First-principles data

HSE06 with spin–orbit coupling predicts that Li2PtH2 (Immm) has a undoped Seebeck coefficient (300 K) of 5 μV/K, a undoped Seebeck coefficient (600 K) of 11 μV/K and a undoped Seebeck coefficient (900 K) of 15 μV/K.
r2SCAN with spin–orbit coupling predicts that Bi2MoO6 (Cmce) (remark: The undoped crystal's own electrons and holes change the coefficient by 10 μV/K or more up to 10¹⁹ per cm³ at 600 K and up to 10²⁰ at 900 K, and the second set's often at heavier doping and lower temperature too. Those values, of which some even have their sign reversed, hang on the gap, and on giving electrons and holes the same relaxation time. r2SCAN usually makes a gap too narrow) has a undoped Seebeck coefficient (a, 300 K) of -695 μV/K, a undoped Seebeck coefficient (a, 600 K) of -351 μV/K, a undoped Seebeck coefficient (a, 900 K) of -235 μV/K, a undoped Seebeck coefficient (b, 300 K) of 935 μV/K, a undoped Seebeck coefficient (b, 600 K) of 634 μV/K and a undoped Seebeck coefficient (b, 900 K) of 517 μV/K.
HSE06 with spin–orbit coupling predicts that ZnInAsTe (R3m) has a undoped Seebeck coefficient (a, 600 K) of -514 μV/K, a undoped Seebeck coefficient (a, 900 K) of -341 μV/K, a undoped Seebeck coefficient (c, 600 K) of -432 μV/K and a undoped Seebeck coefficient (c, 900 K) of -262 μV/K.
r2SCAN with spin–orbit coupling predicts that GaCd2AgSe4 (Pm, No. 6) (remark: The undoped crystal's own electrons and holes change the coefficient by 10 μV/K or more up to 10²⁰ per cm³ at 300 K, up to 10²⁰ at 600 K and up to 10²⁰ at 900 K, and the second set's often at heavier doping and lower temperature too. Those values, of which some even have their sign reversed, hang on the gap, and on giving electrons and holes the same relaxation time. r2SCAN usually makes a gap too narrow. HSE06 gives these bands a gap of 0.02 eV) has a undoped Seebeck coefficient (third, 300 K) of -23 μV/K, a undoped Seebeck coefficient (third, 600 K) of -40 μV/K and a undoped Seebeck coefficient (third, 900 K) of -41 μV/K.
HSE06 with spin–orbit coupling gives MoO2Br2 (Cc, No. 9) a undoped Seebeck coefficient (second, 900 K) of -440 μV/K and a undoped Seebeck coefficient (third, 900 K) of 1115 μV/K.
r2SCAN with spin–orbit coupling predicts that Pt9Cu3B5 (P-62m) (remark: The undoped crystal's own electrons and holes change the coefficient by 10 μV/K or more up to 10²¹ per cm³ at 300 K, up to 10²¹ at 600 K and up to 10²¹ at 900 K, and the second set's often at heavier doping and lower temperature too. Those values, of which some even have their sign reversed, hang on the overlap, and on giving electrons and holes the same relaxation time. r2SCAN can close a real gap. HSE06 gives these bands no gap) has a undoped Seebeck coefficient (a, 300 K) of -11 μV/K, a undoped Seebeck coefficient (a, 600 K) of -22 μV/K, a undoped Seebeck coefficient (a, 900 K) of -31 μV/K, a undoped Seebeck coefficient (c, 300 K) of -12 μV/K, a undoped Seebeck coefficient (c, 600 K) of -20 μV/K and a undoped Seebeck coefficient (c, 900 K) of -24 μV/K.
r2SCAN with spin–orbit coupling predicts that In2SiTe (I-42d, No. 122) (remark: The undoped crystal's own electrons and holes change the coefficient by 10 μV/K or more up to 10¹⁸ per cm³ at 900 K, and the second set's often at heavier doping and lower temperature too. Those values hang on the gap, and on giving electrons and holes the same relaxation time. r2SCAN usually makes a gap too narrow. HSE06 gives these bands a gap of 0.98 eV) has a undoped Seebeck coefficient (600 K) of -449 μV/K and a undoped Seebeck coefficient (900 K) of -317 μV/K.
r2SCAN with spin–orbit coupling predicts that AlGeP (P3m1, No. 156) (remark: The undoped crystal's own electrons and holes change the coefficient by 10 μV/K or more up to 10¹⁸ per cm³ at 900 K, and the second set's often at heavier doping and lower temperature too. Those values hang on the gap, and on giving electrons and holes the same relaxation time. r2SCAN usually makes a gap too narrow. HSE06 gives these bands a gap of 1.20 eV) has a undoped Seebeck coefficient (600 K) of -80 μV/K and a undoped Seebeck coefficient (900 K) of -104 μV/K.